Simulation summary

compound & space group & theory & remark & total magnetic moment per formula unit [μB] \\
\hline
FrMoO3F & P41 & r2SCAN+rVV10 & - & 0.00 \\
WNbHSe$_4$ & P-6m2, #187 & optB86b-vdW & - & 0.00 \\
Ba2YAg5S6 & C2/m & r²SCAN & - & 0.00 \\
LaSrN$_3$ & P4/mmm, #123 & r²SCAN & - & 0.00 \\
PtNiLa$_2$N & P4/mmm, #123 & r²SCAN & - & 0.48 \\
Sc$_4$Sb$_3$Te & Cmmm, #65 & r2SCAN+rVV10 & - & 0.00 \\
H$_3$O$_{13}$SbTe$_3$ & R3m, #160 & r²SCAN & - & 0.00 \\
InRuCo2C & Cmmm & HSE & another spin order may be lower & 2.52 \\
Sc$_2$NiS$_3$ & C2/c, #15 & r²SCAN & - & 0.00 \\
ZnPtSr & Pnma, #62 & r²SCAN & - & 0.00 \\
Ca2MoRu3B4 & P2/m & r²SCAN & - & 0.00 \\
CrCs$_4$S$_4$ & I-42m, #121 & vdW-DF2 & another spin order may be lower & 2.00 \\
AlMoF$_6$ & Fm-3m, #225 & r²SCAN & other calculations of this phase find no net moment & 3.00 \\
Au$_2$Cr & Pnma, #62 & vdW-DF & not the ground state & 4.02 \\
Ag$_2$KPS$_4$ & I-42m, #121 & GGA-PBE & - & 0.00 \\
TiAs$_{12}$O$_{20}$ & I23, #197 & r²SCAN & - & 0.00 \\
Y$_8$As$_4$S$_3$ & C2/m, #12 & r²SCAN & - & 0.00 \\
rhombohedral BiFeO3 & R3c & HSE & not the ground state & 5.00 \\
HgCuPS$_4$ & I-4, #82 & r²SCAN & - & 0.00 \\
cubic europium difluoride & - & HSE & the magnetic order is undecided & 0.00 \\
WV3O8 & Immm & HSE & another spin order may be lower & 5.00 \\
fergusonite gadolinium niobate & - & HSE & other calculations of this phase find no net moment & 7.00 \\
V$_3$Ti$_3$C$_4$ & P3m1, #156 & GGA-PBEsol & another spin order may be lower & 0.80 \\
V$_2$TiHfO$_8$ & Cmmm, #65 & BEEF-vdW & another spin order may be lower & 2.00 \\
MoCrSi$_4$C$_6$ & P3m1, #156 & TPSS & another spin order may be lower & 2.03 \\
Co$_4$Sr$_6$O$_{13}$ & C2/m, #12 & r2SCAN+U & - & 0.00 \\
Bi$_2$TcZr$_6$ & P-62m, #189 & r²SCAN & the magnetic order is undecided & 0.61 \\
FeCrSe$_2$ & P-4m2, #115 & HSE & not the ground state & 5.64 \\
Sb$_2$Si$_3$S$_6$ & P-1, #2 & r²SCAN & - & 0.00 \\
AlGa$_3$N$_4$ & Pm, #6 & r2SCAN+rVV10 & - & 0.00 \\
CoSr$_2$H$_5$ & P4/nmm, #129 & r²SCAN & - & 0.00 \\
ZnY$_3$N & Pm-3m, #221 & GGA-PBEsol & - & 0.00 \\